Calculated properties

La$_2$SrF$_8$ (space group Cm) by r²SCAN (remark: signs depend on the cell's orientation) => r$_{13}$^el 0.02 pm/V, r$_{11}$^el -0.02 pm/V, r$_{33}$^el -0.10 pm/V, r$_{21}$^el 0.00 pm/V, r$_{53}$^el 0.06 pm/V, r$_{42}$^el -0.05 pm/V
rhombohedral barium titanium oxide (space group R3m) by r²SCAN (remark: signs depend on the cell's orientation) => r$_{33}$^el -3.46 pm/V, r$_{51}$^el -1.17 pm/V, r$_{13}$^el -1.07 pm/V, r$_{22}$^el -0.16 pm/V
Ga$_2$BaSiS$_6$ (space group P1) by r²SCAN (remark: signs depend on the cell's orientation) => r$_{33}$^el -1.28 pm/V, r$_{11}$^el -1.88 pm/V, r$_{43}$^el 1.46 pm/V, r$_{21}$^el 1.09 pm/V, r$_{32}$^el 1.45 pm/V, r$_{62}$^el 1.12 pm/V
NbSnScO$_6$ (space group P4$_2$nm) by r²SCAN (remark: signs depend on the cell's orientation) => r$_{33}$^el 0.46 pm/V, r$_{13}$^el 0.37 pm/V, r$_{51}$^el 0.33 pm/V
Zn2OSe (space group I-42d) by r²SCAN (remark: signs depend on the cell's orientation) => r$_{41}$^el -0.57 pm/V, r$_{63}$^el -0.59 pm/V
19H-SiC (space group P3m1) by r²SCAN (remark: signs depend on the cell's orientation) => r$_{51}$^el 0.52 pm/V, r$_{13}$^el 0.54 pm/V, r$_{22}$^el -0.12 pm/V
Bi$_4$Ni$_4$Zr$_3$ (space group I$\bar{4}$2m) by r²SCAN (remark: signs depend on the cell's orientation) => r$_{41}$^el 2.49 pm/V, r$_{63}$^el 2.43 pm/V